| compound | symmetry | theory | result |
|---|---|---|---|
| NiTi(PO4)2 | P21/c | r2SCAN+U | unit-cell volume 267.1 Å³; number of formula units Z 2 |
| Cs3Au2I | C2/c | DFT-HSE06 | unit-cell volume (24 atoms) 1317 Å³ |
| Zn4S3Se | Pm | Stillinger-Weber (force field) | unit-cell volume 330.7 Å³; number of formula units Z 2 |
| ZrS2 (zirconium disulphide) | Pca21 | DFT-r2SCAN | unit-cell volume (12 atoms) 242.6 Å³; volume per atom 20.22 Å³ |
| La2ThSe5 | Pnma | r2SCAN+rVV10 | unit-cell volume (Z = 4) 867.5 Å³ |
| Li2Y2Mn3O10 | I4/mmm | PBE+U | unit-cell volume (Z = 2) 364.1 Å³ |
| Fe2TlS2 | I4/mmm | DFT-PBEsol | unit-cell volume 167.4 Å³; number of formula units Z 2 |
| RbAg4In6 | P-6m2 | PET-OMat-S (machine-learned potential) | unit-cell volume (Z = 1) 278.3 Å³ |
| wurtzite magnesium selenide | - | DFT-PBEsol | unit-cell volume 104.6 Å³; number of atoms in the cell 4 |
| AsBNP | P3m1 | PBE+D4 | unit-cell volume (4 atoms) 54.73 Å³ |
| Rb3Nb2AsSe11 | Cc | r2SCAN+rVV10 | unit-cell volume (68 atoms) 1974 Å³ |
| KHgPS4 | I-4 | DFT-HSE06 | unit-cell volume (Z = 2) 425.4 Å³ |